Simulation summary

With r2SCAN meta-GGA, we obtain for Y2ScMg2Ga (P4/mmm, #123) (remark: the magnetic order is undecided) a largest atomic moment of 0.19 μB, a magnetisation of 0.00 T, a size of the spin polarisation at Fermi level of 0.0 % and a lead of parallel spins over the best other order of -1 meV per magnetic atom.